Simulation summary

Calculations on Zr2MnVPt4 [Cmmm] with PET-OMat-S (machine-learned potential) yield a unit cell volume of 258.8 Å³ and a number of atoms in the cell of 16.

With r2SCAN+rVV10, we obtain for Ca4Mg [I4/m] a unit cell volume (Z = 2) of 382.8 Å³.

Calculations on CoV2S2Se2 [Cm, No. 8] with LDA yield a unit cell volume of 202.8 Å³, a number of formula units Z of 2 and a volume per atom of 14.49 Å³.

With HSEsol, we obtain for NaLi2O9 [Imm2, No. 44] a unit cell volume (Z = 2) of 242.7 Å³.

With PBE+D3(BJ), we obtain for W2MoS6 [Cm, No. 8] a unit cell volume (Z = 2) of 312.0 Å³ and a volume per atom of 17.33 Å³.

Calculations on Mg2CdHgTe4 [I-4, No. 82] with r2SCAN yield a unit cell volume of 552.4 Å³, a number of atoms in the cell of 16 and a volume per atom of 34.52 Å³.

With CAM-B3LYP, we obtain for AgHg2GaSe4 [I-42m, No. 121] a unit cell volume of 439.6 Å³, a number of formula units Z of 2 and a volume per atom of 27.47 Å³.

Calculations on Fe [I4/mmm, No. 139] with PBEsol yield a unit cell volume (2 atoms) of 20.34 Å³.

Calculations on RbGdS2 [R-3m, No. 166] with r2SCAN+rVV10 yield a unit cell volume (hexagonal axes, 12 atoms) of 331.0 Å³.

Calculations on CaHgAs [C2/m] with LDA yield a unit cell volume of 289.3 Å³ and a number of atoms in the cell of 12.

Calculations on In3GaO6 [R3] with PBE yield a unit cell volume (hexagonal axes) of 371.1 Å³ and a number of formula units Z of 3.

With r2SCAN, we obtain for CuMgO2 [I41/amd, No. 141] a unit cell volume of 310.7 Å³ and a number of atoms in the cell of 32.